Simulation summary

Calculations on rubidium iron chromium selenide (Rb2FeCrSe4) [Fddd, orthorhombic] with r2SCAN+rVV10 yield a conventional cell volume of 1875 Å³, a number of atoms in the cell of 64 and a volume per atom of 29.29 Å³.
Calculations on calcium bismuth iodide (Ca3BiI3) [Pm-3m, cubic] with HSE06 yield a cell volume V of 264.9 Å³ and a number of atoms in the cell of 7.
With WC, we obtain for HfSi3C2Ge2 [P-4m2, tetragonal] a volume of the conventional unit cell (8 atoms) of 120.5 Å³.
With r2SCAN, we obtain for KNaBe2P2 [P21/m] a unit cell volume of 257.6 Å³ and a number of formula units Z of 2.
Calculations on barium strontium chloride (BaSr3Cl8) [Pm-3m, cubic] with PET-MAD-S 1.6 (machine-learned potential) yield a cell volume V of 354.7 Å³ and a number of formula units Z of 1.
Calculations on the Ba-Au-Sn compound BaAuSn [P-6m2, hexagonal] with r2SCAN yield a unit cell volume (Z = 1) of 94.22 Å³.
With HSE06, we obtain for copper vanadium sulfide (Cu3VS4) [P-43m, cubic] a unit cell volume (Z = 1) of 144.6 Å³ and a volume per atom of 18.08 Å³.
Calculations on the Mg-Sc-Al compound MgScAl6 [P4/mmm, tetragonal] with revTPSS yield a conventional cell volume (Z = 1) of 137.5 Å³.
Calculations on CaGeSBr [P-3m1, trigonal] with r2SCAN+rVV10 yield a cell volume of 215.7 Å³ and a number of formula units Z of 2.
With r2SCAN+U, we obtain for francium copper iron fluoride (FrCuFeF6) [P1, triclinic] a volume of the conventional unit cell (Z = 2) of 284.9 Å³ and a volume per atom of 15.83 Å³.
With r2SCAN, we obtain for B20 MnSi [P213] a unit-cell volume (Z = 4) of 94.64 Å³.
With r2SCAN, we obtain for indium gallium nitride (InGaN2) [R3m, rhombohedral] a unit cell volume (hexagonal axes, 12 atoms) of 162.1 Å³.
With GFN1-xTB (tight binding), we obtain for Ga4P2SbAs [Cm, monoclinic] a cell volume of 388.8 Å³ and a number of formula units Z of 2.
Calculations on C4H6CuO6 [P2_1/c, monoclinic] with r2SCAN+rVV10 yield a unit cell volume (Z = 2) of 297.2 Å³.
Calculations on magnesium cadmium zinc telluride (MgCdZnTe3) [P3m1, trigonal] with PBE yield a unit-cell volume (Z = 1) of 200.3 Å³ and a volume per atom of 33.38 Å³.
Calculations on Ag3AsSe4 [I-43m] with r2SCAN yield a cell volume of 362.2 Å³, a number of formula units Z of 2 and a volume per atom of 22.64 Å³.
With LDA, we obtain for NaCNS [Pbcm, orthorhombic] a cell volume of 255.7 Å³, a number of atoms in the cell of 16 and a volume per atom of 15.98 Å³.
Calculations on hafnium selenide (Hf5Se4) [I4/m, tetragonal] with optB88-vdW yield a unit cell volume of 382.2 Å³, a number of atoms in the cell of 18 and a volume per atom of 21.24 Å³.
With PET-MAD-S 1.6 (machine-learned potential), we obtain for CaPbCu2As2F2 [Imma, orthorhombic] a cell volume V (32 atoms) of 559.5 Å³ and a volume per atom of 17.48 Å³.
With r2SCAN, we obtain for rubidium lithium uranium sulfide (RbLiU2S5) [I4/mcm, tetragonal] a cell volume V (36 atoms) of 835.2 Å³.
With MS1, we obtain for sodium potassium thallium bromide (NaKTl2Br4) [Cmmm, orthorhombic] a volume of the conventional unit cell (16 atoms) of 567.8 Å³ and a volume per atom of 35.49 Å³.
With EAM (force field), we obtain for bcc wolfram a unit cell volume (2 atoms) of 31.70 Å³.
Calculations on TiMoFe2As4 [Pm] with PBEsol yield a conventional cell volume of 119.6 Å³ and a number of formula units Z of 1.
With PBE, we obtain for CrGeWO6 [P42nm] a unit cell volume (18 atoms) of 187.6 Å³ and a volume per atom of 10.42 Å³.
With optB88-vdW, we obtain for hafnium niobium gallium carbide (HfNbGaC) [P-3m1, trigonal] a cell volume of 123.4 Å³ and a number of formula units Z of 2.
With r2SCAN, we obtain for the W-Zn compound W4Zn3 [R-3m, rhombohedral] a conventional cell volume (hexagonal axes, Z = 3) of 318.4 Å³.
With PET-OMat (a learned potential that was trained on PBE), at its own relaxed structure and not DFT's, we obtain for the Sc-Co compound Sc2Co [I4/mcm, tetragonal] a conventional cell volume of 224.5 Å³, a number of formula units Z of 4 and a volume per atom of 18.71 Å³.
With PBEsol, we obtain for strontium aluminum zirconium oxide (SrAl2ZrO6) [P4/mmm, tetragonal] a unit-cell volume (Z = 1) of 99.86 Å³.
Calculations on calcium aluminum germanide (Ca2AlGe2) [P4/mbm, tetragonal] with r2SCAN yield a cell volume V (Z = 2) of 223.1 Å³.
Calculations on the Ti-Fe-Al compound Ti2Fe3Al [P4/mmm, tetragonal] with rMS-RPBEl yield a unit cell volume (Z = 1) of 74.69 Å³.
Calculations on FeTeO3F [P21/c] with r2SCAN (remark: not the ground state) yield a unit cell volume (Z = 4) of 321.1 Å³.
Calculations on iridium indium boride (Ir2In2B) [C2/m, monoclinic] with HSE12s+SOC yield a unit cell volume (10 atoms) of 156.8 Å³.